DFT results

compound	symmetry	functional	remark	result
Ta5 V4	I4/mmm, tetragonal	DFT-PBEsol	-	conventional cell volume 281.5 Å³; number of atoms in the cell 18
NbW	Cmmm	r²SCAN+D3(BJ)	-	cell volume V (Z = 2) 66.10 Å³; volume per atom 16.52 Å³
Fe1 Ge5 Mn2	P-4n2, tetragonal	DFT-r2SCAN	-	conventional cell volume 463.0 Å³; number of formula units Z 4
H2 O2 Sr1	Cmc21, orthorhombic	r²SCAN+rVV10	-	volume of the conventional unit cell (Z = 4) 255.0 Å³
CaMg2Au2	I4/mmm	MACE-MPA-0 (machine-learned potential)	-	cell volume (Z = 2) 227.9 Å³; volume per atom 22.79 Å³
Be35 Ni1 Se36	P1, triclinic	DFT-r2SCAN	-	unit cell volume (72 atoms) 1302 Å³
Al1 As1 In2 Sb2	F222, orthorhombic	TPSS	-	conventional cell volume (Z = 4) 591.0 Å³; volume per atom 24.63 Å³
TaAu4	I4/m	optB88-vdW	-	volume of the conventional unit cell 176.7 Å³; number of atoms in the cell 10; volume per atom 17.67 Å³
Al3 Ti2	I4/mmm, tetragonal	EAM (force field)	doubtful: it relaxed to a cell whose proportions differ from the given one's by over 8%	cell volume (10 atoms) 172.9 Å³; volume per atom 17.29 Å³
Cr3 Tb3 Te4	R-3m, rhombohedral	DFT-r2SCAN	-	unit cell volume (hexagonal axes) 730.5 Å³; number of formula units Z 3; volume per atom 24.35 Å³
Hf1 O14 Sn1 Ti2 Y4	C2/m, monoclinic	DFT-r2SCAN	-	unit cell volume 541.1 Å³; number of atoms in the cell 44; volume per atom 12.30 Å³
Al1 Ni1	P4/mmm, tetragonal	DFT-PBEsol	doubtful	unit-cell volume (2 atoms) 23.47 Å³
Na3Cd2RuO6	C2/m	DFT-r2SCAN	-	cell volume (24 atoms) 294.5 Å³; volume per atom 12.27 Å³
Hf2 Si8 Ti1 W1	C222, orthorhombic	PET-MAD-S 1.6 (machine-learned potential)	-	volume of the conventional unit cell (24 atoms) 354.2 Å³
Al1 In1 N2	P4/mmm, tetragonal	PW91	-	cell volume 43.88 Å³; number of formula units Z 1
Al1 B2 Ga1 O7 Sr1	R3, rhombohedral	DFT-r2SCAN	-	volume of the conventional unit cell (hexagonal axes, 36 atoms) 514.1 Å³; volume per atom 14.28 Å³